With GGA-PBEsol, we obtain for cubic OSSn (space group P2₁3, no. 198) a lowest zone-center optical phonon frequency (negative if imaginary) of 103.3 cm⁻¹, a linear CTE α_avg (300 K) of 8.552 ×10⁻⁶ K⁻¹, a Grüneisen γ(300 K) of 1.225, a Cp at 300 K of 64.74 J/(mol K) and an entropy at 298.15 K of 77.61 J/(mol K).
Calculations on Föppl-structure dilithium peroxide with PET-OMAD-S (machine-learned potential) yield a lowest zone-center optical phonon frequency (negative if imaginary) of 132.3 cm⁻¹, a linear CTE α_avg (300 K) of 24.38 ×10⁻⁶ K⁻¹, an α⊥c(300 K) of 28.43 ×10⁻⁶ K⁻¹, an αc at 300 K of 16.27 ×10⁻⁶ K⁻¹, a Grüneisen γ(300 K) of 1.464 and a Cp at 300 K of 2.294 k_B per atom. In the lab, LiO (P63/mmc) shows a heat capacity of 16.88 cal/(mol K) for Li2O2 (298 K).
Calculations on HgAl2S4 (space group I-4) with GGA-PBEsol yield a lowest zone-center optical phonon frequency (negative if imaginary) of 65.66 cm⁻¹, a linear CTE α_avg (300 K) of 7.765 ×10⁻⁶ K⁻¹, a Grüneisen γ(300 K) of 0.584, a Cp at 300 K of 152.25 J/(mol K) and an entropy at 298.15 K of 202.51 J/(mol K).
Calculations on defect chalcopyrite cadmium gallium sulfide (CdGa2S4) (P = 3 GPa) with PET-OMAD-S (machine-learned potential) yield a lowest zone-center optical phonon frequency (negative if imaginary) of 81.29 cm⁻¹, a linear CTE α_avg (300 K) of 6.501 ×10⁻⁶ K⁻¹, a Grüneisen γ(300 K) of 0.568, a Cp at 300 K of 156.52 J/(mol K) and an entropy at 298.15 K of 209.51 J/(mol K). In experiments on CdGa2S4 (I-4) at ambient pressure, the heat capacity is 162 J/(mol K) (300 K) and the standard entropy is 226.1 J/(mol K) (298 K, heat capacity integration).